Calculated properties

| compound | method | theoretical energy gap of LaLuO3 [eV] | theoretical energy gap of Ba0.5Pb0.5ZrO3 [eV] |
|---|---|---|---|
| LaLuO3/Ba0.5Pb0.5ZrO3 on Ba0.5Pb0.5ZrO3(001) | a dielectric-dependent hybrid+SOC | 6.588 | 4.388 |